SCAN run on Bi7O5F11 (space group C2, No. 5) finished: unit-cell volume = 679.9 Å³, number of formula units Z = 2, volume per atom = 14.78 Å³
r²SCAN run on BaNb4O6 (space group P4/mmm, No. 123) finished: volume of the unit cell (Z = 1) = 144.4 Å³